Calculated properties

We ran PBEsol with spin–orbit coupling on HfAu3 (Pmmn) and found that its electrical resistivity along the a axis at 300 K is 23 μΩ cm, its b-axis resistivity at 300 K is 16 μΩ cm and its c-axis resistivity at 300 K is 38 μΩ cm.
When LaCoNiAs2 (P4/nmm) is calculated with DFT (r2SCAN), the electrical resistivity along the a axis at 300 K is 29 μΩ cm and the c-axis resistivity at 300 K is 91 μΩ cm.
When SrAg (Pnma) is calculated with DFT (r2SCAN), the electrical resistivity along the a axis at 300 K is 19 μΩ cm, the b-axis resistivity at 300 K is 15 μΩ cm and the c-axis resistivity at 300 K is 27 μΩ cm.
When PdTeI (P4_2/mmc) is calculated with DFT (r2SCAN), the electrical resistivity along the a axis at 300 K is 350 μΩ cm and the c-axis resistivity at 300 K is 26 μΩ cm.
We ran PBEsol with spin–orbit coupling on D022 TaGa3 and found that its electrical resistivity along the a axis at 300 K is 34 μΩ cm and its c-axis resistivity at 300 K is 50 μΩ cm.
We ran DFT (r2SCAN) on Ti4GaN2 (Cmcm) and found that its electrical resistivity along the a axis at 300 K is 19 μΩ cm, its b-axis resistivity at 300 K is 77 μΩ cm and its c-axis resistivity at 300 K is 53 μΩ cm.
When Sc2MgGe2 (P4/mbm) is calculated with DFT (r2SCAN), the electrical resistivity along the a axis at 300 K is 37 μΩ cm and the c-axis resistivity at 300 K is 22 μΩ cm.
We ran DFT (r2SCAN) on La3As2Te (P-3m1) and found that its electrical resistivity along the a axis at 300 K is 20 μΩ cm and its c-axis resistivity at 300 K is 52 μΩ cm.